First-principles data

RhIr2Al3 (P4/mmm, #123), lattice fixed to that of RhNi2Al3 by r²SCAN → resistivity times mean free path, ρλ (along c) 25.41 10⁻¹⁶ Ω m²
GaAlNAs (P3m1), at 6 GPa by r²SCAN → resistivity times mean free path, ρλ (along c) 101.4 10⁻¹⁶ Ω m²